Simulation summary

Crystal & Space group & Method & Remark & Result \\
\hline
FeNi7 & Fm-3m & HSE06 & doubtful: the cell isn't fully relaxed & magnetic moment 9.11 μB/formula unit \\
Heusler Ni2HfAl & Fm-3m & LDA & - & net moment 0.00 μB/formula unit \\
orthorhombic Ru$_{3}$Fe$_{3}$NbTa$_{2}$Ti$_{3}$ & Cmm2 & optB86b-vdW & another spin order may be lower & total magnetic moment 2.26 μB/formula unit \\
monoclinic BeNi$_{7}$Ge$_{4}$ & Pm & r2SCAN & - & total spin moment 0.00 μB per formula unit \\
cubic AlFe$_{2}$W & Fm$\bar{3}$m & r2SCAN & not the ground state & net moment 0.96 μB/formula unit \\
RbGaSb4 & Pnma & r2SCAN+rVV10 & - & net magnetic moment 0.00 μB/formula unit \\
cubic Ar$_{2}$YInF$_{6}$ & Fm$\bar{3}$m & HSE06 & - & total spin moment 0.00 μB/formula unit \\
tetragonal Ti$_{4}$H$_{3}$ & I4$_{1}$/amd & r2SCAN & - & magnetic moment 0.00 μB/formula unit \\
orthorhombic molybdenum diiodide & Cmce & PBE0 & it relaxed far from the starting structure & magnetic moment 0.00 μB per formula unit \\
hexagonal Mg$_{2}$LaAsS$_{5}$ & P6$_{3}$/mmc & r2SCAN+rVV10 & - & total spin moment per formula unit 0.00 μB \\
tetragonal SnAu$_{2}$Cs$_{2}$ & I$\bar{4}$2d & r2SCAN & - & total magnetic moment per formula unit 0.00 Bohr magnetons \\
orthorhombic Nb$_{2}$LaCsO$_{7}$ & Pmc2$_{1}$ & r2SCAN & - & net magnetic moment 0.00 μB/formula unit \\
BiSb & Fm-3m & r2SCAN+rVV10 & - & total magnetic moment 0.00 μB/formula unit \\
tetragonal Pd$_{2}$CaAs$_{2}$ & I4/mmm & r2SCAN & - & total spin moment per formula unit 0.00 μB \\
monoclinic CrMg$_{3}$NaO$_{5}$ & C2/m & r2SCAN+U & - & total magnetic moment per formula unit 0.00 Bohr magnetons \\
NbRhSb & F-43m & r2SCAN & doubtful & net magnetic moment 0.99 μB per formula unit \\
monoclinic AlYSr$_{2}$O$_{5}$ & P2$_{1}$ & r2SCAN & - & net magnetic moment 0.00 μB/formula unit \\
hexagonal LuAP & P6$_{3}$/mmc & HSE06 & - & total spin moment per formula unit 0.00 μB \\
rhombohedral CuFeO$_{3}$ & R$\bar{3}$ & PBEsol+SOC & not the ground state & total magnetic moment 2.79 μB/formula unit \\
tetragonal NbRuO$_{4}$ & I4$_{1}$md & HISS & - & magnetic moment 1.00 μB per formula unit \\
trigonal GeSiO$_{4}$ & P3$_{1}$21 & r2SCAN & - & net magnetic moment 0.00 μB per formula unit \\
ZnK2I2F2 & I4/mmm & optB86b-vdW & - & magnetic moment 0.00 μB per formula unit \\
tetragonal NiLiSi$_{4}$ & I4/mcm & PBE & - & total spin moment per formula unit 0.00 μB \\
calcium hydroxide-II & - & r2SCAN+rVV10 & - & M$_{tot}$ 0.00 μB per formula unit \\
cubic Co$_{2}$FeMn & Fm$\bar{3}$m & r2SCAN & - & M$_{tot}$ 9.09 μB per formula unit \\
triclinic Ni$_{2}$LiNaO$_{4}$ & P$\bar{1}$ & optB86b-vdW & another spin order may be lower & magnetic moment 2.01 μB per formula unit \\
tetragonal FeMn$_{2}$Nb & P4/mmm & rVV10 & another spin order may be lower & total magnetic moment per formula unit 3.86 Bohr magnetons \\
MgAl2SnAs4 & I-42m & r2SCAN+rVV10 & - & total magnetic moment 0.00 μB per formula unit \\
monoclinic Os$_{3}$WLaB$_{4}$ & Pc & PBE & - & M$_{tot}$ 0.00 μB per formula unit \\
monoclinic GaOHF$_{2}$ & C2/c & r2SCAN+rVV10 & - & total spin moment 0.00 μB per formula unit \\
triclinic ThBi$_{3}$Ge$_{5}$BO$_{18}$ & P1 & r2SCANh & - & net moment per formula unit 0.00 μB \\
scheelite gadolinium vanadate & - & r2SCAN+U & - & magnetic moment 0.00 μB/formula unit \\